{"compound": "Mg4PdZn2", "space_group": "R-3m, no. 166", "method": "BEEF-vdW", "cell volume V (hexagonal axes, Z = 3) [Å³]": 407.3}
{"compound": "Ga5NAs3P", "space_group": "R3m", "method": "r²SCAN", "conventional cell volume (hexagonal axes) [Å³]": 597.9, "number of atoms in the cell": 30}
{"compound": "RbSnInBr6", "space_group": "P312, no. 149", "method": "r²SCAN", "unit-cell volume [Å³]": 352.9, "number of atoms in the cell": 9}
{"compound": "HfNbC2", "space_group": "P-3m1, no. 164", "method": "PBE", "unit cell volume [Å³]": 49.65, "number of atoms in the cell": 4, "volume per atom [Å³]": 12.41}
{"compound": "LiScO2", "space_group": "I41/amd", "method": "PBE", "unit-cell volume [Å³]": 166.1, "number of atoms in the cell": 16}
{"compound": "Ni2CuAl3", "space_group": "Cmmm, no. 65", "method": "PBEsol", "conventional cell volume [Å³]": 144.7, "number of formula units Z": 2, "volume per atom [Å³]": 12.06}
{"compound": "HfTa4NbC6", "space_group": "P3m1, no. 156", "method": "PET-MAD-S 1.6 (machine-learned potential)", "conventional cell volume (Z = 1) [Å³]": 136.0}
{"compound": "Ag4Cl5", "space_group": "P-1, no. 2", "method": "r²SCAN+rVV10", "volume of the conventional unit cell (9 atoms) [Å³]": 194.4}
{"compound": "Ba2Ga3Al5", "space_group": "P-4m2, no. 115", "method": "r²SCAN", "unit cell volume [Å³]": 229.8, "number of formula units Z": 1, "volume per atom [Å³]": 22.98}
{"compound": "YCl3 (yttrium(III) chloride)", "space_group": "P-31c, no. 163", "method": "r²SCAN+rVV10", "cell volume [Å³]": 478.2, "number of atoms in the cell": 16}
{"compound": "RbScGeBr6", "space_group": "P312, no. 149", "method": "PBEsol", "cell volume (9 atoms) [Å³]": 321.0}
{"compound": "Ga4Te2SeS", "space_group": "P3m1, no. 156", "method": "PBE+D3(BJ)", "unit cell volume [Å³]": 211.4, "number of formula units Z": 1}
{"compound": "In2AlP3", "space_group": "P3m1, no. 156", "method": "PBEsol", "cell volume V (6 atoms) [Å³]": 141.9, "volume per atom [Å³]": 23.65}
{"compound": "GdSF (gadolinium sulfofluoride)", "space_group": "P4/nmm, no. 129", "method": "vdW-DF2", "volume of the unit cell (6 atoms) [Å³]": 108.5}
{"compound": "PrSmMg2Ag4", "space_group": "P4/mmm, no. 123", "method": "PBE", "conventional cell volume (8 atoms) [Å³]": 182.7, "volume per atom [Å³]": 22.84}
{"compound": "SrAuGa", "space_group": "P213", "method": "r²SCAN", "conventional cell volume [Å³]": 313.7, "number of atoms in the cell": 12, "volume per atom [Å³]": 26.14}
{"compound": "YSc2UO6", "space_group": "Pmc21", "method": "r²SCAN", "cell volume V [Å³]": 252.4, "number of formula units Z": 2, "volume per atom [Å³]": 12.62}
{"compound": "Co2RuNi2Si10", "space_group": "Imm2, no. 44", "method": "MACE-MPA-0 (machine-learned potential)", "cell volume V (30 atoms) [Å³]": 407.1}
{"compound": "AgHg2GaTe4", "space_group": "I-4, no. 82", "method": "r²SCAN", "conventional cell volume [Å³]": 527.7, "number of atoms in the cell": 16}
{"compound": "pyrite-type MgSe2", "space_group": "Pa-3", "method": "r²SCAN", "unit cell volume [Å³]": 271.4, "number of formula units Z": 4, "volume per atom [Å³]": 22.62}
{"compound": "La4As2SSe2", "space_group": "C2/m", "method": "CHGNet 0.3.0 (machine-learned potential)", "unit cell volume [Å³]": 537.7, "number of formula units Z": 2, "volume per atom [Å³]": 29.87}
{"compound": "Hf27Zr26MoN54", "space_group": "P-1, no. 2", "method": "r²SCAN", "volume of the unit cell [Å³]": 1274, "number of formula units Z": 1, "volume per atom [Å³]": 11.80}
{"compound": "Zr4Co4ZnAg", "space_group": "C2/m, no. 12", "method": "PBEsol", "unit cell volume (20 atoms) [Å³]": 312.0, "volume per atom [Å³]": 15.60}
{"compound": "ferroelectric tin hypothiodiphosphate", "method": "r²SCANh", "unit cell volume (Z = 2) [Å³]": 495.6, "volume per atom [Å³]": 24.78}